Computed values

Compound & Symmetry & Case & Theory & Mean phonon thermal conductivity at room temperature from Boltzmann transport with the HSE06 hybrid functional [W/m·K] & Lattice contribution to the thermal conductivity at room temperature, minimized over direction (Boltzmann equation, HSE06 hybrid functional) [W/m·K] & Ratio of maximum to minimum directional lattice thermal conductivity at room temperature from the Boltzmann transport equation with HSE06 & HSE06-BTE average phonon linewidth normalized by frequency at room temperature [%] & Wave-like tunneling fraction of κL at room temperature from the Boltzmann transport equation with HSE06 [%] & Isotropically averaged κph for 20 nm grains at room temperature at the HSE06 level [W/m·K] \\
\hline
monoclinic Hf2Ta2O9 & C2/c & temperature: 300, grain: 20 & Boltzmann equation in the hybrid HSE06 & 7.44 & 5.77 & 1.59 & 1.70 & 7.00 & 3.2 \\